Calculated properties

compound  space group  case  theory  ML-potential diffusion barrier for interstitial copper along the most favourable path [eV]
TaSnBaNaO6  P4/nmm  ion: Cu, by: interstitial, directions: 1  a learned potential (on structures that it relaxed and DFT didn't)  3.52